At the derived from AMSET without the carriers' screening of phonons (r²SCAN's bands fitted to HSE06's, with spin-orbit coupling), and from the phonons' Boltzmann equation (r²SCAN) level, MgZnSi2As4 (I-4) shows a maximum p-type thermoelectric figure of merit at 600 K (κ_L scaled from 300 K) of 0.172.
At the derived from AMSET without the carriers' screening of phonons (r²SCAN's bands fitted to HSE06's, with spin-orbit coupling), and from the phonons' Boltzmann equation (r²SCAN) level, RaNb8O14 (Pbam, #55) shows a maximum p-type thermoelectric figure of merit at 600 K (κ_L scaled from 300 K) of 0.057.